Calculated properties

According to r2SCAN, amorphous Fe67B26P7 (remark: a learned potential made the glass; this method failed its lab check) has a phonon thermal conductivity at 300 K of 0.81 W/(m·K).
According to r2SCAN, amorphous Co65B22Zr13 (remark: a learned potential made the glass; this method failed its lab check) has a phonon thermal conductivity at 300 K of 0.79 W/(m·K).